DFT results

Compound  Functional  Magnetic moment per formula unit [μB]
L21 AlCo2Ti  LDA  0.50